Calculated properties

Hg3ZnSe2Te2 in R3m
functional: DFT (r2SCAN)
unit cell volume (hexagonal axes, 24 atoms): 739.8 Å³

Mg6 N1 P3 in Ia-3, cubic
functional: DFT (r2SCAN)
unit cell volume: 1518 Å³
number of atoms in the cell: 80

La1 Pd2 Rh1 Si3 Y2 in Amm2, orthorhombic
functional: DFT (r2SCAN)
unit cell volume (18 atoms): 344.6 Å³
volume per atom: 19.14 Å³

CuGaSeTe in I212121
functional: DFT-PBEsol
unit cell volume (16 atoms): 385.1 Å³

As1 Ba3 O8 P1 in R3m, rhombohedral
functional: DFT-PBE
unit cell volume (hexagonal axes, 39 atoms): 615.1 Å³

Ge2SnTiO6 in P4/mmm
functional: SevenNet-0 (machine-learned potential)
unit cell volume: 125.3 Å³
number of atoms in the cell: 10
volume per atom: 12.53 Å³

Fe3 Mn1 Ni5 Pd1 in Pmm2, orthorhombic
functional: DFT-PBEsol
unit cell volume: 112.6 Å³
number of atoms in the cell: 10

Pt5 V1 in P4/mmm, tetragonal
functional: DFT (r2SCAN)
unit cell volume (Z = 1): 89.23 Å³